First-principles data

ZnSr2O2IBr (No. 107); r2SCAN+rVV10; conventional cell volume (Z = 2) 300.2 Å³
AlZn2CuSe4 (No. 8); DFT-r2SCAN; conventional cell volume 355.5 Å³; number of atoms in the cell 16
ordered WS1.5Te0.5 (No. 156); vdW-DF-C09; conventional cell volume (6 atoms) 114.4 Å³
layered LiRhO2 (R-3m); MS2; conventional cell volume (hexagonal axes, 12 atoms) 114.5 Å³; volume per atom 9.540 Å³